First-principles data

r²SCAN+rVV10 predicts that ML ZrSe2 contacted by NbSe2 has a unrelaxed work of separation of 0.266 J/m², a spacing of 3.354 Å, a work function of the contact of 5.802 eV and a change of vacuum level on adding the sheet of -0.089 eV.

r²SCAN predicts that Sc2Pt6B (R-3m, #166) has a plasma frequency of 3.39 eV, a rms Fermi velocity of 4.43 ×10⁵ m/s, a resistivity times mean free path of 21.1 ×10⁻¹⁶ Ω m², a lowest plasma frequency of 2.71 eV, a highest plasma frequency of 4.45 eV and a resistivity times mean free path along best axis of 12.6 ×10⁻¹⁶ Ω m².

r²SCAN+D4 gives a two-dimensional structure of ZnPSeS2 (C2/m, #12) (1-layer slab) a cleavage energy of 0.23 J/m2.

HSE06+D3(BJ) predicts that SbI2 (C2/m) has a calculated band gap of 0.99 eV.

r²SCAN gives Y2S3 (Pnma, #62) a bulk modulus of 83 GPa.

r²SCAN gives SrPdF4 (I4/mcm, #140) a rms displacement along one axis at 0 K (Sr) of 0.041 Å, a rms displacement along one axis at 0 K (Pd) of 0.037 Å and a rms displacement along one axis at 0 K (F) of 0.065 Å.

r²SCAN predicts that CoIr2 (Cm, #8) has a magnetic moment of 0.92 μB/atom.

r²SCAN predicts that ordered FeGa1.5Al2.5 (Pbcm, #57) has a magnetic moment of 0.00 μB/atom.